Sn4AgPt3Ba2 in P-4m2
functional: r²SCAN
unit cell volume: 247.1 Å³
number of formula units Z: 1

InRuMg in Amm2
functional: vdW-DF-cx
conventional cell volume (Z = 4): 202.8 Å³

sulvanite NbCu3S4
functional: HSE06+D3
conventional cell volume: 158.5 Å³
number of atoms in the cell: 8
volume per atom: 19.81 Å³

HfZrSi4C6 in Cm
functional: GGA-PBEsol
unit-cell volume: 287.7 Å³
number of formula units Z: 2

SnNa3RbO3 in P21
functional: r²SCAN
conventional cell volume: 335.7 Å³
number of formula units Z: 2

PtAgKF6 in P312
functional: GGA-PBEsol
conventional cell volume: 158.7 Å³
number of atoms in the cell: 9

Pd5NiC2 in C2
functional: GGA-PBEsol
volume of the unit cell: 196.8 Å³
number of formula units Z: 2

Ni2W in P6/mmm
functional: PET-OMAD-S (machine-learned potential)
unit-cell volume (Z = 1): 36.10 Å³